crystal	symmetry	method	isochoric specific heat capacity (298 K) [kJ/(kg K)]
AgI	F-43m, no. 216	r2SCAN+rVV10	0.209
CdAlSbS	R3m	r2SCAN+rVV10	0.311
GdBa2Cl7	P21/c, no. 14	r2SCAN+rVV10	0.351
K2UCl6	P-1	r2SCAN+U	0.407
CsVI3	P63/mmc	r2SCAN+U+rVV10	0.216
Ac2TlNaTe4	P2/m, no. 10	r2SCAN+rVV10	0.165
BiScTeO6	P-31c	r²SCAN	0.359
AgAsF6	R-3, no. 148	r²SCAN	0.535
Pb7SnTe8	Fm-3m	r2SCAN+rVV10	0.152
SnMnLi2S4	Pna21, no. 33	r²SCAN	0.558
Hf2Gd2O5S2	I4/mmm, no. 139	r²SCAN	0.279
NH4CsF2	Pnma, no. 62	r²SCAN	0.572
ZnCu2GeSe2S2	Fmm2, no. 42	r²SCAN	0.379
RbZn2(BO3)Cl2	R32	r²SCAN	0.502
MoYN3	Ama2, no. 40	r²SCAN	0.406
Sr2GeTe2S2	P21/m	r2SCAN+rVV10	0.291
VMgSrF6	P-31c, no. 163	r2SCAN+U	0.688
AgYBaO3	P21/m, no. 11	r²SCAN	0.338
LiVO5Te	P212121, no. 19	r²SCAN	0.558
Ti2CrNa2Se6	P-1, no. 2	r²SCAN	0.389
cubic perovskite RbMgF3	Pm-3m	r²SCAN	0.652
CrSO4·3H2O	Cc	r2SCAN+U	0.953
Sr2Ca2As2O	I4/mmm	r2SCAN+rVV10	0.385
TiNa4O4	P-1, no. 2	r²SCAN	0.900